Simulation summary

With HSE06+D3(BJ), we obtain for octafluoronaphthalene (C10F8) (+0.8% axial strain in the [010] direction) (remark: doubtful: the k-points may have missed a band edge, or a crossing of bands) an electron effective mass m* of 8.56 mₑ.
Calculations on Sr2InRhO5 [Cmc21] with DFT (r2SCAN) yield an electron effective mass m* of 0.73 mₑ.
Calculations on Sb2SSeI2 [Pm] with TASK yield an electron effective mass m* of 0.31 mₑ.
Calculations on ScAl5N6 [P-4m2] with TASK yield an electron effective mass m* of 0.57 mₑ.
With DFT (r2SCAN), we obtain for Hg2Mo2O7 [P-1] an electron effective mass m* of 1.00 mₑ.
With DFT (r2SCAN), we obtain for GaPaSnO6 [P-31c] an electron effective mass m* of 34.00 mₑ.
With r2SCAN+U, we obtain for SmMnO3 [Pnma] an electron effective mass m* of 1.30 mₑ.
Calculations on Cs2SeF6 [P-3m1] with DFT (r2SCAN) yield an electron effective mass m* of 1.70 mₑ.
Calculations on Be4Se3O [P-43m] with DFT (PBEsol) yield an electron effective mass m* of 0.37 mₑ.
With DFT (r2SCAN), we obtain for RbNaCa2Nb4O13 [P4/mmm] an electron effective mass m* of 0.46 mₑ.
Calculations on CaB8O11(OH)4 [P21] with DFT (r2SCAN) yield an electron effective mass m* of 0.66 mₑ.
With hybrid DFT (HSE06), we obtain for BeCdGe2P4 [I-4] an electron effective mass m* of 0.27 mₑ.